Simulation summary

- B2CIr2La (I4/mmm, tetragonal): DFT-r2SCAN cell volume V (Z = 2) 157.6 Å³
- In2S3 (R-3m): r²SCAN+rVV10 cell volume V (hexagonal axes) 336.1 Å³, number of atoms in the cell 15, volume per atom 22.41 Å³
- NaPS4Zn (I-4, tetragonal): DFT-HSE06 cell volume V 342.3 Å³, number of atoms in the cell 14
- SrRu2O6 (P-31m): DFT-r2SCAN cell volume V 123.8 Å³, number of formula units Z 1, volume per atom 13.75 Å³
- ZnInGaSnN4 (Pm): DFT-r2SCAN cell volume V 107.8 Å³, number of formula units Z 1
- Al8NiTa2Ti (Pmm2, orthorhombic): DFT-PBEsol cell volume V (12 atoms) 181.2 Å³
- AgCuLaY (P4mm, tetragonal): DFT-PBEsol cell volume V 91.97 Å³, number of atoms in the cell 4
- B2Nb4SnTe (P-6m2, hexagonal): MACE-MPA-0 (machine-learned potential) cell volume V 130.9 Å³, number of formula units Z 1
- Ba2In2Sr (P-3m1, trigonal): DFT-r2SCAN cell volume V 215.5 Å³, number of atoms in the cell 5
- L12 AlZr3: HSEsol cell volume V (4 atoms) 81.40 Å³, volume per atom 20.35 Å³
- MnSe5Ta2 (Cmcm, orthorhombic): r²SCAN+rVV10 cell volume V 741.1 Å³, number of atoms in the cell 32
- Au2K2Te4Zr (P4_2/mcm, tetragonal): r²SCAN+rVV10 cell volume V (Z = 2) 578.5 Å³
- CoSi4Ti2W (Pm, monoclinic): MACE-MPA-0 (machine-learned potential) cell volume V 109.4 Å³, number of formula units Z 1, volume per atom 13.68 Å³
- O6ThZr2 (C2/m, monoclinic): DFT-PBEsol cell volume V 260.0 Å³, number of formula units Z 2
- CoSnU (P-62m, hexagonal): DFT-r2SCAN cell volume V 176.8 Å³, number of formula units Z 3
- Ga2NbPd9 (P4/mmm, tetragonal): DFT-r2SCAN cell volume V (Z = 1) 178.6 Å³, volume per atom 14.88 Å³
- BiIrLaO6 (P-1, triclinic): DFT-r2SCAN cell volume V 259.0 Å³, number of formula units Z 2
- Al4CdSe8Zn (C2, monoclinic): DFT-r2SCAN cell volume V 702.2 Å³, number of formula units Z 2, volume per atom 25.08 Å³
- CmTlPb2Po4 (I-4m2): DFT-r2SCAN cell volume V 592.6 Å³, number of atoms in the cell 16
- inverse perovskite Ba3OPb: DFT-r2SCAN cell volume V 165.4 Å³, number of formula units Z 1
- BrClH4Hg2N2 (Pmm2, orthorhombic): DFT-PBEsol cell volume V 155.4 Å³, number of atoms in the cell 10
- 3C-CSi (F-43m, cubic): optB88-vdW cell volume V (8 atoms) 85.97 Å³
- BaO6Ru2Sr (Fm-3m, cubic): MACE-MPA-0 (machine-learned potential) cell volume V 521.0 Å³, number of formula units Z 4
- ordered Cr2As0.75P0.25 (P4mm, tetragonal): DFT-r2SCAN cell volume V (12 atoms) 181.1 Å³